Computed values

Q: What does PBEsol give for BaAs2P in C2/m?
A: The lowest zone-centre optic mode frequency (negative when imaginary) is 52.72 cm-1, the isotropically averaged linear thermal expansion coefficient (TEC) at 300 K is 13.00 ×10⁻⁶ K⁻¹, the Grüneisen parameter at 300 K is 1.110, the C_p at 300 K is 94.52 J/(mol K) and the entropy at 298.15 K is 148.68 J/(mol K).

Q: What does r2SCAN give for WMo2Cr in P4/mmm?
A: The lowest zone-centre optic mode frequency (negative when imaginary) is 147.9 cm-1, the isotropically averaged linear thermal expansion coefficient (TEC) at 300 K is 5.174 ×10⁻⁶ K⁻¹, the CTE perpendicular to c at 300 K is 5.443 ×10⁻⁶ K⁻¹, the linear thermal expansivity along c at 300 K is 4.636 ×10⁻⁶ K⁻¹, the Grüneisen parameter at 300 K is 1.654 and the C_p at 300 K is 94.64 J/(mol K).

Q: What does PET-OMAD-S (machine-learned potential) give for Au3TaSe2Te2 in Cmm2?
A: The lowest zone-centre optic mode frequency (negative when imaginary) is 30.28 cm-1, the isotropically averaged linear thermal expansion coefficient (TEC) at 300 K is 6.364 ×10⁻⁶ K⁻¹, the Grüneisen parameter at 300 K is 0.402, the C_p at 300 K is 193.68 J/(mol K) and the entropy at 298.15 K is 367.68 J/(mol K).

Q: What does PET-OMAD-S (machine-learned potential) give for Ga2AlP2N in Cm?
A: The lowest zone-centre optic mode frequency (negative when imaginary) is 111.0 cm-1, the isotropically averaged linear thermal expansion coefficient (TEC) at 300 K is 4.349 ×10⁻⁶ K⁻¹, the Grüneisen parameter at 300 K is 0.649, the C_p at 300 K is 122.94 J/(mol K) and the entropy at 298.15 K is 134.76 J/(mol K).

Task: estimate the PET-OMAD-S (machine-learned potential) result for ordered Mg0.5Cd0.5SnP2 in I-4.
Answer: lowest zone-centre optic mode frequency (negative when imaginary) 70.10 cm-1, isotropically averaged linear thermal expansion coefficient (TEC) at 300 K 4.900 ×10⁻⁶ K⁻¹, Grüneisen parameter at 300 K 0.589, C_p at 300 K 89.92 J/(mol K) and entropy at 298.15 K 122.00 J/(mol K)

Task: estimate the r2SCAN result for iridarsenite (iridium diarsenide) (IrAs2).
Answer: lowest zone-centre optic mode frequency (negative when imaginary) 104.6 cm-1, isotropically averaged linear thermal expansion coefficient (TEC) at 300 K 5.886 ×10⁻⁶ K⁻¹, Grüneisen parameter at 300 K 1.376, C_p at 300 K 69.30 J/(mol K) and entropy at 298.15 K 84.30 J/(mol K)

Task: estimate the r2SCAN result for Ti2TaBi in P4/mmm.
Answer: lowest zone-centre optic mode frequency (negative when imaginary) 101.5 cm-1, isotropically averaged linear thermal expansion coefficient (TEC) at 300 K 9.866 ×10⁻⁶ K⁻¹, CTE perpendicular to c at 300 K 8.670 ×10⁻⁶ K⁻¹, linear thermal expansivity along c at 300 K 12.26 ×10⁻⁶ K⁻¹, Grüneisen parameter at 300 K 1.832 and C_p at 300 K 97.92 J/(mol K)

Task: estimate the PET-OMAD-S (machine-learned potential) result for Ba4SSe3 in P4/mmm.
Answer: lowest zone-centre optic mode frequency (negative when imaginary) 36.25 cm-1, isotropically averaged linear thermal expansion coefficient (TEC) at 300 K 14.75 ×10⁻⁶ K⁻¹, CTE perpendicular to c at 300 K 15.57 ×10⁻⁶ K⁻¹, linear thermal expansivity along c at 300 K 13.09 ×10⁻⁶ K⁻¹, Grüneisen parameter at 300 K 1.489 and C_p at 300 K 199.20 J/(mol K)

Task: estimate the PBEsol result for Sc4AsTe3 in Cmmm.
Answer: lowest zone-centre optic mode frequency (negative when imaginary) 47.55 cm-1, isotropically averaged linear thermal expansion coefficient (TEC) at 300 K 12.79 ×10⁻⁶ K⁻¹, Grüneisen parameter at 300 K 1.647, C_p at 300 K 196.32 J/(mol K) and entropy at 298.15 K 288.48 J/(mol K)

Q: What does r2SCAN give for AsB3O6 in C2?
A: The lowest zone-centre optic mode frequency (negative when imaginary) is 111.8 cm-1, the isotropically averaged linear thermal expansion coefficient (TEC) at 300 K is 8.310 ×10⁻⁶ K⁻¹, the Grüneisen parameter at 300 K is 0.472, the C_p at 300 K is 138.3 J/(mol K) and the entropy at 298.15 K is 131.7 J/(mol K).

Q: What does PET-OMAD-S (machine-learned potential) give for Ni5Al3 in Cmmm?
A: The lowest zone-centre optic mode frequency (negative when imaginary) is 134.7 cm-1, the isotropically averaged linear thermal expansion coefficient (TEC) at 300 K is 11.41 ×10⁻⁶ K⁻¹, the Grüneisen parameter at 300 K is 1.813, the C_p at 300 K is 180.72 J/(mol K) and the entropy at 298.15 K is 196.96 J/(mol K).

Q: What does PET-OMAD-S (machine-learned potential) give for delta′-niobium nitride (NbN) (under 2.5 GPa)?
A: The lowest zone-centre optic mode frequency (negative when imaginary) is 188.7 cm-1, the isotropically averaged linear thermal expansion coefficient (TEC) at 300 K is 5.662 ×10⁻⁶ K⁻¹, the CTE perpendicular to c at 300 K is 8.380 ×10⁻⁶ K⁻¹, the linear thermal expansivity along c at 300 K is 0.225 ×10⁻⁶ K⁻¹, the Grüneisen parameter at 300 K is 1.744 and the C_p at 300 K is 37.38 J/(mol K).
In experiments on NbN (fcc, Fm-3m) at ambient pressure, the linear thermal expansion coefficient is 10.1 10⁻⁶/K. In experiments on NbN (phase not stated) at ambient pressure, the linear thermal expansion coefficient is 10.1 10⁻⁶/K (293 to 543 K) and the heat capacity is 43.35 J/(mol K) (298 K).